Computed values

Crystal; Space group; Case; Theory; Calculated band gap [eV]; experimental value
Ba2SnTiO6; P4mm; started as P4mm; LDA; 2.4; -
triclinic BiCo₂O₆Sr; P1; -; r²SCAN; 0.0; -
hexagonal AsI₃; P6₃/mmc; -; HSE06; 2.0; AsI3 (R-3): band gap 2.08 eV (293 K, indirect, optical absorption)
CdCl2-type I₂Ni; -; -; r²SCAN+rVV10; 1.1; band gap 1.7 eV (charge-transfer gap)